DFT results

Within r²SCAN+U, monoclinic MoCrO4 [C2/m] is found to have a cell volume V of 300.2 Å³ and a number of atoms in the cell of 24.

CsRbO [Imma] was studied in r2SCAN, where its cell volume V equals 798.7 Å³, its number of atoms in the cell equals 24 and its volume per atom equals 33.28 Å³.

Within r2SCAN, Na3SmBr6 [R-3] is found to have a cell volume V (hexagonal axes) of 957.8 Å³, a number of formula units Z of 3 and a volume per atom of 31.93 Å³.

Within PET-MAD-S 1.6 (machine-learned potential), orthorhombic VTiHf3N5 [Imm2] is found to have a cell volume V (Z = 2) of 214.4 Å³.

Within r2SCAN, orthorhombic AlLuMgO4 [Imma] is found to have a cell volume V (Z = 4) of 322.4 Å³ and a volume per atom of 11.51 Å³.

Within r²SCAN+rVV10, monoclinic MoWSe2S2 [Pm] is found to have a cell volume V (6 atoms) of 116.0 Å³.

Within PBE, orthorhombic GeSc2SeTe3 [Imm2] is found to have a cell volume V (14 atoms) of 392.4 Å³.

Within r2SCAN, orthorhombic NbTlSe3 [Cmc2_1] is found to have a cell volume V (Z = 4) of 554.8 Å³.

Within r2SCAN, tetragonal SnGa4Sb2Te [I-42m] is found to have a cell volume V of 469.9 Å³ and a number of formula units Z of 2.

Within HSE06, monoclinic ZnCu2GeSe2S2 [C2] is found to have a cell volume V of 326.9 Å³ and a number of formula units Z of 2.

VWSe4 [P-6m2] was studied in rev-vdW-DF2, where its cell volume V (Z = 1) equals 121.9 Å³.

tetragonal calcium digermanide [I4/mmm] was studied in PBE, where its cell volume V equals 153.9 Å³ and its number of atoms in the cell equals 6.